DFT results

Within HSE06 hybrid DFT, K2PtI4 (space group P4/mmm) is found to have a calculated band-gap energy of 2.3 eV. As measured, unstrained SiC (zincblende, F-43m) has an electron mass of 0.31 m_e. Within GFN1-xTB (tight binding), β-carborundum (-3% uniaxial strain parallel to [001]) (remark: doubtful: the result may have an error that comes from the set-up or the analysis) is found to have a m$_{e}$* of 0.44 mₑ. cubic holmium digermanate was studied in r2SCAN meta-GGA, where its total (electronic + ionic) dielectric constant equals 17. Co$_{4}$Tl$_{2}$O$_{7}$ (space group Imm2) was studied in r2SCAN+U, where its E$_{form}$ equals -1.0 eV/atom. Ni$_{2}$PI (space group Pmn2$_{1}$) was studied in GGA-PBE, where its N(E) within ~0.2 eV of E$_{F}$ equals 0.593 states/eV per atom. Within r2SCAN+D4, GaPt$_{2}$I$_{7}$ (space group I4$_{1}$) is found to have a volume of 39 Å3/atom. CsCdH3 (space group Pnma) was studied in r2SCAN meta-GGA, where its volume equals 22 Å3/atom. Within r2SCAN, the Ca–MgS–InP(110) heterostructure with 3 atomic planes of MgS is found to have an n-type barrier height φ$_{Bn}$ of -0.399 eV. Within GGA-PBE, spinel magnesium scandium sulfide is found to have an E$_{form}$ of -1.8 eV/atom. Within optB88-vdW, Al$_{3}$Sr$_{2}$BaSi$_{3}$H$_{3}$ (space group R3) (remark: doubtful: it includes the strain energy of another functional's geometry) is found to have an E$_{mix}$ (ref. SrAlSiH and BaAlSiH, both P3m1) of 4.376 meV/atom. ScBC (space group P6$_{3}$/mmc) was studied in GGA-PBE, where its crystal density equals 4.19 g/cm³, its atomisation energy per atom equals 6.68 eV/atom and its DOS at the Fermi level equals 0.12 per eV per atom. Within the Bethe-Salpeter equation (on r2SCAN's bands, from G0W0's gap), CsNbO2F2 (space group P4/mmm) (gap: G0W0) is found to have a calculated first bright exciton energy (based on the G0W0 gap) of 3.49 eV.